Ba6Re2N6O (space group R-3) by PBEsol => conventional cell volume (hexagonal axes, 45 atoms) 959.4 Å³
MgZn5S6 (space group Cm) by PBE => cell volume (Z = 2) 495.9 Å³
Cs2Pd3Se4 (space group Fmmm) by AM05 => unit cell volume (Z = 4) 1079 Å³, volume per atom 29.96 Å³
Fe3CoNi2 (space group Pmmm) by MEAM (force field) (remark: doubtful: it relaxed to a cell whose proportions differ from the given one's by over 8%) => volume of the unit cell (Z = 1) 69.09 Å³, volume per atom 11.52 Å³
MgCaGe2P4 (space group I-4) by PET-OMat-S (machine-learned potential) => conventional cell volume 371.4 Å³, number of formula units Z 2
omega-Hf by PET-OMat-S (machine-learned potential) => cell volume V (3 atoms) 66.77 Å³
TaZr2NbSi4 (space group Pmmm) by PET-MAD-S 1.6 (machine-learned potential) => volume of the unit cell 136.3 Å³, number of formula units Z 1
ScBi2GaO6 (space group R3) by PET-OMat-S (machine-learned potential) => conventional cell volume (hexagonal axes) 399.1 Å³, number of formula units Z 3
PbCl2·2H2O (space group P1) by r²SCAN+rVV10 => cell volume 139.0 Å³, number of atoms in the cell 9
Sc2HfCdC (space group P4/mmm) by PBEsol => cell volume (Z = 1) 90.17 Å³, volume per atom 18.03 Å³
La9Co2NiBi3 (space group P-3m1) by PET-MAD-S 1.6 (machine-learned potential) => cell volume 454.1 Å³, number of atoms in the cell 15
BaAgSi (space group P2_13) by PET-MAD-S 1.6 (machine-learned potential) => cell volume V (Z = 4) 331.0 Å³
CaCo2Si2 (space group I4/mmm) by PBEsol => unit cell volume 145.1 Å³, number of formula units Z 2
Ni4In2RhSbO12 (space group R3) by r2SCAN => conventional cell volume (hexagonal axes, Z = 3) 645.0 Å³
Mn3O2S (space group C2221) by PBE => unit cell volume 351.4 Å³, number of atoms in the cell 24, volume per atom 14.64 Å³
Sn5CdTe5Se (space group Cm) by PBEsol => unit cell volume (Z = 2) 706.6 Å³